| Crystal | Space group | Functional | Result |
|---|---|---|---|
| CsMgPuF6 | Imma | r2SCAN | absolute value of the spin moment μ_S at the Pu site (SOC included) 4.26 μ_B; total spin magnetization with SOC 4.86 μB per formula unit |
| ScTe | P-6m2 | r2SCAN+rVV10 | absolute value of the spin moment μ_S at the Sc site (SOC included) 0.46 μ_B; total spin magnetization with SOC 0.85 μB per formula unit |
| Ta2VB6 | P6/mmm | r2SCAN | absolute value of the spin moment μ_S at the V site (SOC included) 0.43 μ_B |
| Fr2AgAmCl6 | Fm-3m | r2SCAN+rVV10 | absolute value of the spin moment μ_S at the Am site (SOC included) 5.55 μ_B |
| MnTiTaO6 | P42nm | r2SCAN+U | absolute value of the spin moment μ_S at the Mn site (SOC included) 3.37 μ_B |
| Cs3Ca2USe6 | C2/m | r2SCAN+rVV10 | absolute value of the spin moment μ_S at the U site (SOC included) 1.22 μ_B |
| RbPu(AsO4)2 | C2/m | r2SCAN+U | absolute value of the spin moment μ_S at the Pu site (SOC included) 2.63 μ_B; total spin magnetization with SOC 2.85 μB per formula unit |
| NaAm2S3 | Immm | r2SCAN | absolute value of the spin moment μ_S at the Am site (SOC included) 5.95 μ_B; total spin magnetization with SOC 12.70 μB per formula unit |